Within HSE06, In₂PmKI₆ (R3) (remark: 4f levels left out) is found to have a calculated smallest direct band-gap energy Eg,dir of 3.11 eV, a calculated electronic band gap Eg with SOC included of 2.96 eV and a calculated smallest same-k valence-to-conduction gap with SOC of 3.03 eV.
NiMgLa₄ (F4̄3m) was studied in r2SCAN, where its absorption cross section per unit volume of a small sphere in water from 400 to 700 nm equals 18 μm²/μm³ and its absorption cross section per unit volume of a small sphere in water from 700 to 1350 nm equals 3.7 μm²/μm³.
TaRh3Ga2 (P4/mmm) was studied in r2SCAN, where its interband ε2 at 0.5 eV equals 17, its interband ε2 at 0.75 eV equals 18, its interband ε2 at 1 eV equals 23, its interband ε2 at 1.25 eV equals 28, its interband ε2 at 1.5 eV equals 27 and its interband ε2 at 2 eV equals 23.
PtLa₂BaO₅ (P4/mbm) was studied in r2SCAN, where its high-frequency relative permittivity equals 5.27, its ionic dielectric constant equals 24.3, its RI equals 2.30, its double refraction equals 0.075, its reflectance in the transparent region below the gap equals 0.155 and its electronic polarizability equals 19.9 Å³ per formula unit.
ordered ZnS₀.₆Te₀.₄ (C2) (uniaxial [010] strain of +3%, laterally clamped) was studied in PBEsol, where its lowest optical-branch frequency at the BZ center (negative for an imaginary mode) equals 73.07 cm⁻¹.
anti-ThCr2Si2-type BiCe₂O₂ was studied in r2SCAN, where its magnetisation μ0M equals 0.18 T and its spin polarization at the Fermi level equals 82 %.
Mg2ZnGa9 (P4/mmm) was studied in r2SCAN, where its Zn 3d PDOS per atom integrated over occupied states equals 10, its occupied Zn 3d band center relative to the Fermi level equals -7.76 eV, its Ga 4s PDOS per atom integrated over occupied states equals 1.3, its occupied Ga 4s band center relative to the Fermi level equals -5.65 eV, its Ga 4p PDOS per atom integrated over occupied states equals 2.2 and its occupied Ga 4p band center relative to the Fermi level equals -4.14 eV.
Within r2SCAN, Mo₆ScNa₉O₂₄ (R3̄) is found to have a net spin moment of 0.00 μ_B/atom.
the AlSb(110) [F4̄3m]/CuInTe₂(110) [I4̄2d] interface was studied in r2SCAN+rVV10, where its interfacial work of separation equals 1.20 J m-2, its minimum film–substrate interatomic distance equals 2.53 Å and its interfacial dipole step Δ_dip equals 0.04 eV.
InSiAs (Imm2) was studied in r2SCAN+rVV10, where its Vzz at the In nucleus equals -10.9 ×10²¹ V/m², its EFG asymmetry parameter η at the In site equals 0.14, its absolute value of the nuclear quadrupole coupling constant of indium equals 204 MHz, its highest ν_NQR(In) equals 34.0 MHz, its Vzz at the As nucleus equals 6.97 ×10²¹ V/m² and its EFG asymmetry parameter η at the As site equals 0.68.
A Ga_Sn center in SnInSb (P3m1) (x_Ga = 16.7%) was studied in HSEsol, where its N(E) within ~0.4 eV of EF equals 0.334 states/eV per atom.
the BiOCl(001) [P4/nmm]/InN(101̄0) [P6₃mc] interface was studied in r2SCAN+rVV10, where its interfacial work of separation equals 0.357 J m-2, its shortest distance across the interface equals 2.88 Å and its interface dipole (ID) equals -0.531 eV.
Within r2SCAN, ThPt3Be2 (P6/mmm) is found to have a formation energy of -1.00 eV atom⁻¹.
Within r2SCAN with HSE06 band edges, Lu on a-SiO₂ (remark: a learned potential made the glass; doubtful) is found to have a p-type SBH of 5.939 eV.
WZrS2Se2 (P3m1) was studied in mBEEF, where its N(E) within ~0.2 eV of EF equals 0.272 states/eV per atom.
Pb₃La₄ (I4̄3d) was studied in r2SCAN, where its bulk modulus B0 equals 47 GPa.